Calculated properties

* Be2Al4GeSiN8 (space group P1): G0W0 with spin-orbit coupling calculated band-gap energy 6.5 eV
* Eu$_{2}$Co$_{2}$O$_{2}$SeS (space group No. 156): DFT-HSE06 calculated band-gap energy 0.7 eV
* BO (space group No. 58): DFT-HSE06 calculated band-gap energy 4.1 eV
* Cs$_{2}$Te$_{2}$S (space group No. 9): DD-RSH-CAM with spin-orbit coupling calculated band-gap energy 1.9 eV
* Cd$_{4}$Zn$_{3}$S$_{5}$Te$_{2}$ (space group No. 160), at 4.5 gigapascals: HISS calculated band-gap energy 0.8 eV
* NaMn$_{3}$Br$_{8}$ (space group No. 12): DFT-HSE06 calculated band-gap energy 0.0 eV
* Li3CeBr6 (space group C2): DFT-HSE06 calculated band-gap energy 4.8 eV
* MgNiGa (space group No. 189): PBEsol+DMFT calculated band-gap energy 0.0 eV
* Ba$_{3}$Cr$_{2}$S$_{6}$ (space group No. 167): DFT-r2SCAN calculated band-gap energy 1.3 eV
* MnCoSb$_{2}$ (space group No. 51): DFT-r2SCAN calculated band-gap energy 0.0 eV
* K2UO4 (space group I4/mmm): G0W0 with spin-orbit coupling calculated band-gap energy 4.4 eV
* NaInSe$_{2}$ (space group No. 166), at the r2SCAN geometry: B3LYP calculated band-gap energy 2.1 eV